First-principles data

- famatinite-type Cu₃SbSe₄: r2SCAN electron-phonon interaction constant λel-ph 0.21, percentage of the electron-phonon coupling constant λ from the three lowest branches 18 %, critical temperature for superconductivity 0.00 K, superconducting Tc from anisotropic theory 0.00 K, phonon-enhanced Sommerfeld coefficient 5.4 mJ/(K² mol of formula units), DOS at EF summed over both spin channels 0.24 per eV per atom
- tetragonal Sc₂MgRh₃ (No. 123): r2SCAN electron-phonon interaction constant λel-ph 0.11, percentage of the electron-phonon coupling constant λ from the three lowest branches 28 %, critical temperature for superconductivity 0.00 K, superconducting Tc from anisotropic theory 0.00 K, phonon-enhanced Sommerfeld coefficient 4.9 mJ/(K² mol of formula units), DOS at EF summed over both spin channels 0.31 per eV per atom
- hexagonal Y₂VRu₃ (No. 194): r2SCAN electron-phonon interaction constant λel-ph 0.85, percentage of the electron-phonon coupling constant λ from the three lowest branches 21 %, critical temperature for superconductivity 6.2 K, superconducting Tc from anisotropic theory 7.4 K, critical temperature Tc estimated with McMillan's equation 6.4 K, superconducting transition temperature from the Allen–Dynes formula 6.7 K
- Sc3AlO (Pm-3m): r2SCAN electron-phonon interaction constant λel-ph 0.41, percentage of the electron-phonon coupling constant λ from the three lowest branches 25 %, critical temperature for superconductivity 0.53 K, superconducting Tc from anisotropic theory 0.80 K, critical temperature Tc estimated with McMillan's equation 0.60 K, superconducting transition temperature from the Allen–Dynes formula 0.61 K